Compound & Symmetry & Method & Remark & Result \\
\hline
monoclinic As5CsS8 & Cm & r2SCAN+rVV10 & - & unit cell volume 674.8 Å³; number of formula units Z 2 \\
orthorhombic Au3GaMn & Cmcm & r²SCAN & - & unit cell volume 334.0 Å³; number of formula units Z 4 \\
tetragonal CoCu2Ga2PtZr2 & P-4m2 & MACE-MPA-0 (machine-learned potential) & doubtful: it relaxed to a cell whose proportions differ from the given one's by over 8% & unit cell volume (Z = 1) 122.2 Å³ \\
tetragonal Ni2P2Y & I4/mmm & r²SCAN & - & unit cell volume (10 atoms) 139.3 Å³; volume per atom 13.93 Å³ \\
tetragonal ordered Ge0.75Si0.25 & I-42d & r²SCAN & - & unit cell volume 352.8 Å³; number of atoms in the cell 16; volume per atom 22.05 Å³ \\
AuCu3-type Ga3Lu & - & PBE & - & unit cell volume (Z = 1) 75.19 Å³ \\
trigonal AlCuW & P3_112 & SevenNet-l3i5 (machine-learned potential) & - & unit cell volume (Z = 3) 129.3 Å³ \\
monoclinic Hg2OSeTl4 & P2/m & MS0 & - & unit cell volume 225.4 Å³; number of atoms in the cell 8 \\
tetragonal ordered Sn0.2Si0.8C & I-4m2 & PBE & - & unit cell volume (20 atoms) 231.0 Å³ \\
CsCl-type InSe & Pm-3m & r²SCAN & - & unit cell volume 46.63 Å³; number of atoms in the cell 2; volume per atom 23.31 Å³ \\
SnGe & F-43m & PBEsol & - & unit cell volume 228.0 Å³; number of formula units Z 4 \\
rhombohedral ordered Mg0.25Cd0.25Zn0.5Se & R3m & r2SCAN+D3(BJ) & - & unit cell volume (hexagonal axes, 24 atoms) 592.9 Å³ \\
monoclinic AsB4N3 & Cm & PBE & - & unit cell volume 124.5 Å³; number of atoms in the cell 16 \\
trigonal CoMoTe4 & P3m1 & r2SCAN+rVV10 & - & unit cell volume (6 atoms) 145.9 Å³; volume per atom 24.31 Å³ \\
tetragonal Ag8Pd & I4/mmm & r2SCAN-L & - & unit cell volume 312.7 Å³; number of atoms in the cell 18 \\
orthorhombic MgNa2S2 & Ibam & HSE06 & - & unit cell volume (20 atoms) 451.6 Å³ \\